Y₃ZnGa₃ [C2/m] was studied in r2SCAN, where its magnetic moment equals 0.65 μB per formula unit. BaCuB₂O₅ [C2] was studied in HSE06+D3 (remark: in its own antiferromagnetic order), where its total spin moment equals 0.00 μB/formula unit.